First-principles data

[DFT-r2SCAN] Sr2In3Ge2 (C2/m): shear modulus μ = 19.9 GPa, Young's modulus E = 51.4 GPa, Poisson's ratio σ = 0.29, mass density = 5.85 g cm⁻³, B = 41.4 GPa, universal anisotropic index = 1.6
[DFT-r2SCAN] La2Cu3Ge (Fmmm): 4s orbital population per Ge atom (occupied states) = 1.4, DOS-weighted average of E − EF over occupied Ge 4s states = -8.40 eV, 4p orbital population per Ge atom (occupied states) = 3.3, DOS-weighted average of E − EF over occupied Ge 4p states = -2.14 eV
[r²SCAN+rVV10] CdAl4As4Se(11-23) slab (R3m) (remark: may be polar): surface energy γ = 0.97 J/m^2
[DFT-HSE06] LaAgSi (I4_1md), +2.4% biaxial strain in (001), no Poisson relaxation: lowest optical-branch frequency at the BZ center (negative for an imaginary mode) = 52.98 cm-1
[r²SCAN+rVV10] TiC (100) [Fm-3m] on KYS2 (10-11) [R-3m] (remark: this method failed a lab check: work of separation): separation work = 0.31 J/m^2
[r²SCAN+D4] C6H3F3 (C2/c), under 4.5 GPa: electron band mass = 2.94 m0
[r²SCAN with HSE06 band edges] kotoite-type magnesium orthoborate, oxygen self-interstitial: number of unpaired electrons per defect of charge +1 = 1, number of unpaired electrons per defect of charge 0 = 0.00, number of unpaired electrons per defect of charge -2 = 0.00
[HSE06 with spin–orbit coupling] In2SbP (I-42d): intrinsic conductivity per unit relaxation time (σ/τ) at T = 600 K = 0.0030 ×10¹⁸ per Ω m s, intrinsic conductivity per unit relaxation time (σ/τ) at T = 900 K = 0.054 ×10¹⁸ per Ω m s
[r²SCAN+rVV10] Rb3SbSe4 (I-43m): distance between the nearest antimony and selenium atoms = 2.51 Å, distance between the nearest rubidium and selenium atoms = 3.36 Å
[DFT (LDA)] CsRbSbF5 (Amm2), (100) plane strained biaxially by +1.6%: computed smallest direct gap = 4.667 eV
[r²SCAN+rVV10] HfP2Se6 (P42/m): mass density = 4.91 g cm⁻³, energy of cohesion = 3.88 eV atom⁻¹
[PET-OMat-S (machine-learned potential)] Si2CN4 (Aea2), -4.5% biaxial strain in the (010) plane: strain energy = 31.79 meV atom⁻¹, mean in-plane stress (negative in compression) = -8.340 GPa
[r²SCAN+rVV10] GaAs (110) [F-43m] on BiGaO3 (001) [Pcca]: separation work = 1.03 J/m^2, shortest nearest-neighbour distance across the interface = 1.92 Å, interface dipole (ID) = 0.231 eV
[r²SCAN+rVV10] CsTlGa2Cl8 (R-3): 5p orbital population per Cs atom (occupied states) = 6.0, DOS-weighted average of E − E_VBM over occupied Cs 5p states = -5.95 eV, 6s orbital population per Tl atom (occupied states) = 2.0, DOS-weighted average of E − E_VBM over occupied Tl 6s states = -2.45 eV, 6p orbital population per Tl atom (occupied states) = 0.6, 4s orbital population per Ga atom (occupied states) = 0.9
[r²SCAN+U] fergusonite cerium niobate: C11 = 188 GPa, C12 = 53.5 GPa, C13 = 115 GPa, C22 = 177 GPa, C23 = 92.2 GPa, C33 = 249 GPa
[DFT-PBEsol] Hf8Zn (I4/mmm): E_form = 0.00 eV atom⁻¹